Simulation summary

crystal  symmetry  functional  result
Hg2P3Cl  C2/c, No. 15  r2SCAN  unit cell volume 535.4 Å³; number of atoms in the cell 24
magnesium rhodium silicide Mg2Rh3Si  Cmmm, No. 65  r2SCAN  unit cell volume (12 atoms) 165.5 Å³